formula; symmetry; theory; result
In4NAs3; P3m1; DFT-HSE06; "unit-cell volume 199.9 Å³; number of atoms in the cell 8"
Y2SiSe; I41/amd; MACE-MPA-0 (machine-learned potential); "unit cell volume 397.3 Å³; number of formula units Z 4"
Ag2ZnSnS3; Ama2; r2SCAN+rVV10; unit-cell volume (28 atoms) 588.3 Å³
Li8TiTc12N24; P2; r2SCANh; volume of the unit cell (Z = 1) 423.9 Å³
LiIrS2; R-3m; DFT-PBEsol; "unit cell volume (hexagonal axes) 188.7 Å³; number of formula units Z 3"
Sc5GaN6; P2/m; DFT (LDA); "cell volume 127.7 Å³; number of formula units Z 1; volume per atom 10.64 Å³"
FeCoPtNi; Pmmm; DFT-PBEsol; volume of the conventional unit cell (4 atoms) 47.97 Å³
Y7Rh3; P63mc; DFT-r2SCAN; "unit cell volume 520.0 Å³; number of atoms in the cell 20"